Computed values

Mg₃Rh₃In in R-3m, #166 was studied in DFT (r2SCAN), where its L* (CIELAB colour) equals 81, its a* value equals -2, its color parameter b* equals 3 and its CIE 1976 a,b chroma equals 4.

C₄H₁₀ClNO₃ in P2₁, #4 was studied in r²SCAN+rVV10, where its abs(C_Q) for Cl equals 2.21 MHz and its highest Cl NQR frequency equals 1.12 MHz.

Hg₂GeSiP₄ in I-4, #82 (absolute temperature 600 K) was studied in DFT (r2SCAN), where its κ_L along a equals 1.2 W/m·K, its b-axis lattice thermal conductivity equals 1.2 W/m·K and its lattice thermal conductivity along [001] equals 1.1 W/m·K.

Ni(111) bonded to Si₃N₄(0001) (β-silicon nitride structure) was studied in r²SCAN+rVV10, where its equilibrium interface separation d_eq equals 1.62 angstrom.

Within optB88-vdW, Cs2LaAgI6 in P-3m1 is found to have a volume of 44.1 Å^3/atom.

Ca2LaBiO6 in P21/c was studied in DFT (r2SCAN), where its occupation n_5d per La atom equals 1.2, its normalized first moment of the occupied La 5d projected density of states about the VBM equals -2.14 eV, its occupation n_4f per La atom equals 0.3, its normalized first moment of the occupied La 4f projected density of states about the VBM equals -1.08 eV, its occupation n_6s per Bi atom equals 1.0 and its normalized first moment of the occupied Bi 6s projected density of states about the VBM equals -8.05 eV.

Pt₂HfSi in Cmcm, #63 was studied in DFT (r2SCAN), where its σ_abs/V for a small spherical nanoparticle in water at λ = 400–700 nm equals 8.9 μm²/μm³ and its σ_abs/V for a small spherical nanoparticle in water at λ = 700–1350 nm equals 4.6 μm²/μm³.

glassy SiAlON (30.1 at.% Si, 11.1 at.% Al, 22.3 at.% O and 36.4 at.% N) was studied in r²SCAN+rVV10 (remark: a learned potential made the glass; this method failed its lab check; its conductivities tend to be low), where its AF thermal conductivity at 100 K equals 0.481 W/m·K, its AF thermal conductivity at 150 K equals 0.765 W/m·K, its AF thermal conductivity at 200 K equals 0.981 W/m·K, its AF thermal conductivity at 250 K equals 1.14 W/m·K, its AF thermal conductivity at 400 K equals 1.43 W/m·K and its AF thermal conductivity at 500 K equals 1.52 W/m·K.